Calculations on LiBaB9O15 (space group R-3c) with rVV10 yield a ΔHf of -2.63 eV/atom.
With HSE, we obtain for PdPuCl₆ (space group C2/m) a theoretical band gap of 1.98 eV.
Calculations on Ca₂PdPt₂ (space group C2/c) with r²SCAN yield an EFG tensor eigenvalue Vzz for Ca of 2.09 ×10²¹ V/m², a Ca quadrupolar asymmetry parameter ηQ of 0.66, a modulus of the calcium nuclear quadrupole coupling e²Qq/h of 2.06 MHz, a highest NQR transition frequency for Ca of 0.421 MHz, an EFG tensor eigenvalue Vzz for Pd of -6.82 ×10²¹ V/m² and a Pd quadrupolar asymmetry parameter ηQ of 0.34.
Calculations on GeAsSe (space group Pnna) with r²SCAN + spin-orbit coupling yield a Seebeck coefficient along a at zero doping and T = 900 K of -848 μV/K, a Seebeck coefficient along b at zero doping and T = 900 K of -646 μV/K and a Sc (undoped, 900 K) of -486 μV/K.
With WC, we obtain for Ag₂HfSSe₂ (space group C2/m) a ΔHf of -0.69 eV/atom.
Calculations on electron carriers in LaTa₃O₉ (space group P2₁/m) with r²SCAN + spin-orbit coupling yield a Seebeck coefficient S at T = 900 K and doping concentration 1e+18 cm⁻³ of -704 μV/K, a Seebeck coefficient S at T = 900 K and doping concentration 1e+19 cm⁻³ of -506 μV/K, a Seebeck coefficient S at T = 900 K and doping concentration 1e+20 cm⁻³ of -311 μV/K and a Seebeck coefficient S at T = 900 K and doping concentration 1e+21 cm⁻³ of -134 μV/K.
Calculations on Sr₃CuPtO₆ (space group C2/c) with r²SCAN yield an average spin moment per Cu atom including induced moments of 1 μB.
With r²SCAN and r²SCAN+rVV10, we obtain for K₃OCl (space group Pnma) a maximum polar-mode LO frequency ωLO of 350 cm⁻¹.
With r²SCAN+rVV10, we obtain for Ba3PdO (space group C2/c) a plasma frequency of 1.36 eV, a square root of the mean-square Fermi velocity of 2.19 ×10⁵ m/s, a ρλ of 61.8 ×10⁻¹⁶ Ω m², a minimum plasma energy ħω_p of 0.93 eV, a Drude plasma energy (maximum over directions) of 1.59 eV and a ρ × λ (best axis) of 44.9 ×10⁻¹⁶ Ω m².
Calculations on amorphous Sn₁₀Te₉₀ with r²SCAN+rVV10 (remark: a learned potential made the glass) yield a mass density of 5.83 g/cm^3.
Calculations on P-3m1 La2O3(0001) on Im-3m W(111) with r²SCAN+rVV10 (remark: this method missed its lab check) yield a total (electronic + ionic) dielectric constant of the film's bulk phase along the interface normal of 24.9 and a bulk ε∞,zz of the film material (z along the film normal) of 4.42.
With r²SCAN, we obtain for KGa(SeO₃)₂ (space group Pnma) an EFG tensor eigenvalue Vzz for K of 1.52 ×10²¹ V/m², a K quadrupolar asymmetry parameter ηQ of 0.05, a modulus of the potassium nuclear quadrupole coupling e²Qq/h of 2.22 MHz, a highest NQR transition frequency for K of 1.11 MHz, an EFG tensor eigenvalue Vzz for Ga of -1.40 ×10²¹ V/m² and a Ga quadrupolar asymmetry parameter ηQ of 0.37.